{"compound": "30 nm thick Ge layer doped with 4×10²⁰ cm⁻³ Ga on a substrate with 1×10¹⁶ cm⁻³ P after annealing for 0.003 s at 850 °C", "method": "VASP (LDA)", "active dopant concentration at zero depth [10¹⁹ cm⁻³]": 38.1}